Computed values

We ran r2SCAN+U on monoclinic MgVF6 [C2] and found that its V NQCC (absolute value) is 13.4 MHz and its highest ν_NQR(V) is 2.87 MHz.